Calculated properties

AlIn3Na4Te8 (space group P-42m, tetragonal) was studied in r2SCAN+rVV10 with the gap of HSE06, with independent particles, where its Im(ñ) of the film at 248 nm equals 2.06 and its film refractive index at 248 nm equals 2.79.